formula	symmetry	case	theory	remark	result	observed
glassy aluminum-oxygen (40 at.% Al and 60 at.% O)	-	substitutional carbon on the oxygen site (C_{O}), mean over sites	r2SCAN	the same calculation in HSE06 failed its lab check; a learned potential made the glass	E(+1/+2) - E_VBM 1.80 eV; E(0/+1) - E_VBM 2.01 eV; E(-1/0) - E_VBM 2.10 eV; E(-2/-1) - E_VBM 3.53 eV; E(0/+2) - E_VBM 1.90 eV; E(-1/+1) - E_VBM 2.05 eV	-
CuInSe2	R-3m	-1.5% biaxial strain in the (0001) plane	HSE06	-	D(E) averaged from about 0.2 eV below to about 0.2 eV above EF 0.250 states/eV per atom; avg. Fermi velocity vF 3.990 10⁵ m/s; elastic strain energy 3.898 meV atom⁻¹; average in-plane stress (tensile positive) -2.048 GPa	-
glassy AlYScLaOx (Al:Y:Sc:La = 50:28:13:9)	-	-	r²SCAN+rVV10	a learned potential made the glass	ρ 4.24 g/cm³	-
CaFeSbO5	C2/c	-	r²SCAN+U	-	principal component of the electric field gradient at the calcium site 5.83 ×10²¹ V/m²; η of the EFG at Ca 0.12; unsigned quadrupole coupling constant (QCC) of Ca 5.75 MHz; highest ν_NQR(Ca) 1.23 MHz; principal component of the electric field gradient at the iron site 3.89 ×10²¹ V/m²; η of the EFG at Fe 0.77	-
Cu2ZnSnSe3S	Cm	at 300 K	r2SCAN	-	wavenumber below which modes carry 50% of the heat in a polycrystal with 100 nm grains 46 cm^-1; wavenumber below which modes carry 90% of the heat in a polycrystal with 100 nm grains 87 cm^-1	-
CuNiF5	P-1	-	HSE06	-	computed direct gap Eg^dir 0.72 eV	-
Ca3SbBO3	P6_3/mmc	(10-12)-oriented surface	r2SCAN	-	surface energy per unit area 0.98 J/m^2	-
Ag3Te	I4/mmm	-	r2SCAN	-	N_4d(EF) of Ag in states/(eV·Ag atom) 0.016; N_5s(EF) of Te in states/(eV·Te atom) 0.041; N_5p(EF) of Te in states/(eV·Te atom) 0.19	-
CaCoRuB2	I-4m2	-	r2SCAN	-	average net Bader charge per Ca atom 1.44 e; average net Bader charge per Co atom -0.09 e; average net Bader charge per Ru atom -0.54 e; average net Bader charge per B atom -0.40 e	-
MgCr6P4	P-6m2	-	r2SCAN	-	V/N 13.9 A^3/atom	-
HfPd6Zn	P4/mmm	-	r2SCAN	-	principal component of the electric field gradient at the hafnium site -7.06 ×10²¹ V/m²; η of the EFG at Hf 0.00; unsigned quadrupole coupling constant (QCC) of Hf 575 MHz; highest ν_NQR(Hf) 123 MHz; principal component of the electric field gradient at the zinc site 0.80 ×10²¹ V/m²; η of the EFG at Zn 0.00	-
C22H12O4	P-1	-	r²SCAN+rVV10	-	formation energy from the elements -0.13 eV per atom	-
Tl4InI5	Immm	-	r²SCAN+rVV10	doubtful	harmonic mean of the directional hole effective masses 0.468 mₑ	-
LiTaO2	P63/mmc	(11-20) surface, 5.8 Å film	LDA	-	surface ionization potential (IP) 3.02 eV	-
kesterite Cu2ZnGeS4	I-4	-	r2SCAN	-	formation energy relative to the convex hull 0.0 meV atom⁻¹; cohesive energy of the solid 3.69 eV per atom; mass density 4.41 g/cm³	Cu2ZnGeS4 (wurtz-stannite, Pmn21): density = 4.346 g/cm³ (300 K, X-ray)
orthorhombic Ba2P2O7	-	at 600 K	r2SCAN	-	phonon thermal conductivity in the a direction inside one 100 nm grain 0.86 W/m·K; lattice thermal conductivity along the b axis within a single 100 nm grain 0.85 W/m·K; κL along c in a single 100 nm grain 0.69 W/m·K	-
Zr5Te4	I4/m	-	r²SCAN+rVV10	-	D(E) averaged from about 0.2 eV below to about 0.2 eV above EF 0.584 states/eV per atom	-
MgRh3In3	R-3m	-	r2SCAN	-	interband ε2 at 0.5 eV 61; interband ε2 at 0.75 eV 47; interband ε2 at 1 eV 36; interband ε2 at 1.25 eV 22; interband ε2 at 1.5 eV 24; interband ε2 at 2 eV 18	-
InGeTe3	P-31m	-	r²SCAN+rVV10	-	square root of the c-axis mean-square displacement (MSD) of In at 298 K 0.173 Å; √⟨u_⊥c²⟩ of In at 298 K 0.121 Å; square root of the c-axis mean-square displacement (MSD) of Ge at 298 K 0.144 Å; √⟨u_⊥c²⟩ of Ge at 298 K 0.103 Å; square root of the c-axis mean-square displacement (MSD) of Te at 298 K 0.141 Å; √⟨u_⊥c²⟩ of Te at 298 K 0.116 Å	-
Sr3LaPt8	R3m	-	r2SCAN	-	average Bader volume per Sr atom 16.5 Å3; average Bader volume per La atom 20.0 Å3; average Bader volume per Pt atom 21.2 Å3	-
SrMg4AgIn2	R-3m	-	r2SCAN	-	plasma energy ħω_p 3.99 eV; √⟨v_F²⟩ 7.49 ×10⁵ m/s; product of electrical resistivity ρ and carrier mean free path λ 24.6 ×10⁻¹⁶ Ω m²; minimum plasma frequency 3.79 eV; largest principal value of ωp 4.08 eV; ρλ product along the best axis 23.4 ×10⁻¹⁶ Ω m²	-
WC-type MoN	-	(10-11)-oriented surface	r2SCAN	-	molecular CH4 adsorption energy (DFT, r2SCAN) -0.22 eV	-
Sr4PdTi3O12	P-1	-	r²SCAN + SOC	The undoped crystal's own electrons and holes change the coefficient by 10 μV/K or more up to 10¹⁹ per cm³ at 900 K, and the second set's often at heavier doping and lower temperature too. Those values hang on the gap, and on giving electrons and holes the same relaxation time. r2SCAN usually makes a gap too narrow	intrinsic carrier density at 600 K 4.5e+15 cm^-3; intrinsic carrier density at 900 K 3.2e+17 cm^-3	-
CoO2	I-42d	-	r²SCAN+U	-	B0 8 GPa	-